Computed values

Crystal  Space group  Case  Method  Remark  Result
C4TaZr3  #221  -  MACE-MPA-0 (machine-learned potential)  -  formation energy -0.83 eV per atom
Y2CrO6  C2/c  -  DFT-r2SCAN  -  distance to the next valence band 0.00 eV
BrH3Si  #31  -  DFT (LDA)  -  lowest optical phonon at the zone centre (negative if imaginary) 47.59 cm⁻¹
AcCu2Ge2Y  #164  -  DFT-r2SCAN  -  plasma frequency 2.46 eV; rms Fermi velocity 4.38 ×10⁵ m/s; resistivity times mean free path 39.7 ×10⁻¹⁶ Ω m²; lowest plasma frequency 1.68 eV; highest plasma frequency 2.77 eV; resistivity times mean free path along best axis 33.6 ×10⁻¹⁶ Ω m²
CaK2Sb2Yb  #115  -  DFT-HSE06  -  calculated band gap 1.82 eV
ScTi4CoPd14  P4/mmm  double counting: fixed, bands: pbesol, kelvin: 600  PBEsol+DMFT at 600 K with a fixed double counting, paramagnetic  -  paramagnet's gap by DMFT 0.0 eV; mass enhancement by DMFT 1.60; electronic heat capacity coefficient γ by DMFT, per formula unit 30.9 mJ/(mol K²); paramagnet's largest lasting local moment along one axis by DMFT 1.55 μB; largest instantaneous local moment along one axis by DMFT 1.83 μB
ordered SrIn2.5Al1.5  #115  -  DFT-r2SCAN  -  density 5.23 g/cm³
Al2CaF2O8Sr5  #42  Sr-site Li (Li_{Sr}), 8d: 0.17, 0, 0.34  r²SCAN with HSE06 band edges  further charges may be stable  transition level above valence band (0/-1) 1.16 eV; transition level below conduction band (0/-1) 4.84 eV